## SrCa5Ir2O12 [P1, no. 1]
GGA-PBEsol results
volume: 14.0 Å³/atom

## Al6C3TeS2 [C2, no. 5]
PBE0 results
volume: 16.2 Å³/atom

## Ca2SrTi2O7 [I4/mmm, no. 139]
r2SCAN+D3(BJ) results
lowest optical phonon at the zone centre (negative if imaginary): 62.78 cm⁻¹
mean electronic relative permittivity: 4.940
long-wavelength refractive index (mean over directions): 2.223
birefringence (extraordinary less ordinary index): -0.015

## Am2Zr7O16 [R-3]
r2SCAN shifted to the HSE06 gap results
refractive index at 589 nm (across c): 2.09
refractive index at 589 nm (along c): 2.63

## Sc3Ag3TeSe5 [P31m, no. 157]
PET-MAD-S 1.6+D3(BJ) (machine-learned potential) results
bulk modulus: 69 GPa

## LaNiIr2 [R-3m, no. 166], recoil-free γ-ray resonance absorption by iridium-193
r²SCAN results
isomer shift against Ir metal (Ir): 1.30 mm/s

## SmCo9Si4 [I4/mcm, no. 140]
r²SCAN results
states at the Fermi level: 0.35 per eV per atom

## Co2Te3O8 [C2/c]
r2SCAN+U results
rms displacement along one axis at 0 K (Co): 0.042 Å
rms displacement along one axis at 0 K (Te): 0.035 Å
rms displacement along one axis at 0 K (O): 0.060 Å

## Zn3InAlO6 [R3m, no. 160]
r²SCAN results
mean longitudinal polar phonon: 69 meV

## Sc6IrO12 [R-3, no. 148], at 600 kelvin
r²SCAN results
cubic forces at classical thermal displacements percent of harmonic: 21
four phonon percent of heat carrying phonons scattering: 21
tunnelling percent of conductivity: 30

## RbLuCuSe3 [Cmcm]
r2SCAN+rVV10 results
volume: 26.0 Å³/atom

## CdCN2 (01-12) [R-3m]/Ag2ZnSiO4 (010) [Pc] heterojunction
r2SCAN+rVV10 with HSE06 band edges results
valence offset (film less substrate): 0.66 eV
conduction offset (film less substrate): 2.08 eV